Computed values

* PdNi2 (P-3m1): PBEsol unit cell volume 35.99 Å³, number of formula units Z 1, volume per atom 12.00 Å³
* RuCoAl2 (Fm-3m): PBEsol unit cell volume 196.3 Å³, number of formula units Z 4